Calculated properties

Sr₂MgTeO₆ (space group C2/m) by hybrid DFT (HSE06) -> unit-cell volume (Z = 2) 248.2 Å³